DFT results

Ir1 Ni5 Ti6 (C2/m) | r2SCAN | E_above_hull 34 meV per atom | E<sub>coh</sub> 5.35 eV/atom | Fermi-level density of states 0.67 per eV per atom | γ<sub>band</sub> 19.0 mJ/(mol K²) | volumetric mass density 7.84 g/cm^3 | formation enthalpy with spin-orbit coupling -0.472 eV/atom